First-principles data

- VFeCoNi in Pmmm: LDA density of states within about 0.2 eV of the Fermi energy 0.822 states/eV per atom, avg. Fermi velocity vF 2.513 10⁵ m/s, spin polarisation in the vicinity of the Fermi level -19.28 %, G_VRH 140.2 GPa, VRH-averaged elastic modulus E 354.6 GPa, maximum spin magnetic moment on a single atom 1.347 μB
- Ni3CuAl2 in P3m1, +2.4% biaxial strain in the (11-20) plane: HSE density of states within about 0.2 eV of the Fermi energy 0.414 states/eV per atom, strain energy 10.64 meV/atom, direction-averaged in-plane stress σip (positive for tension) 5.849 GPa
- Hf2MoPb in P4/mmm: r²SCAN density of states within about 0.2 eV of the Fermi energy 0.420 states/eV per atom, avg. Fermi velocity vF 4.734 10⁵ m/s, G_VRH 49.63 GPa, VRH-averaged elastic modulus E 132.5 GPa, C11 205.4 GPa, C12 118.8 GPa
- In5LuRh in P4/mmm, tetragonal: MS1 density of states within about 0.2 eV of the Fermi energy 0.300 states/eV per atom
- Mo2Pd3, (001) thin film, ~10 Å thick ({100} of the parent cubic lattice), outermost Pd replaced by Ni: r²SCAN density of states within about 0.2 eV of the Fermi energy 1.027 states/eV per atom
- Al2CFHf4 in P-3m1, trigonal: WC density of states within about 0.2 eV of the Fermi energy 0.483 states/eV per atom
- Mn2Te3 in P63/mcm, hexagonal, (10-11) facet, film thickness 6.1 Å: LDA density of states within about 0.2 eV of the Fermi energy 0.391 states/eV per atom, spin polarisation in the vicinity of the Fermi level 49.38 %, maximum spin magnetic moment on a single atom 3.446 μB
- Pt2Si2Zr in P4/nmm, tetragonal, (100) facet, film thickness 3.9 Å: r2SCAN+SOC (remark: doubtful) density of states within about 0.2 eV of the Fermi energy 0.606 states/eV per atom